Computed values

TiSb2 (110) (I4/mcm)/TiN (100) (Fm-3m) junction
functional: r2SCAN+rVV10
interface separation energy: 1.16 J m⁻²
minimum interfacial distance: 2.93 Å
Φ(TiSb2) − Φ(TiN): 2.17 eV

CsBiSnCl6 [P312]
functional: r2SCAN+rVV10
remark: has imaginary modes; without LO-TO splitting
top zone-centre optical mode: 246 1/cm

RhVGe [P4/nmm]
functional: DFT (r2SCAN)
unscreened Drude plasma frequency ħω_p: 1.83 eV
minimum unscreened ħω_p over polarizations: 1.78 eV
lowest plasmon frequency: 19.68 eV
fraction of incident sunlight absorbed by an opaque specimen: 43 %
fraction of daylight transmitted by a 10-nm-thick film: 16 %
width of the hyperbolic frequency range: 0.00 eV

Co21Ge2B6 [Fm-3m], paired Co-on-Ge and Ge-on-Co antisites, charge: 0
functional: DFT (r2SCAN)
energy cost of swapping two nearby atoms: 0.53 eV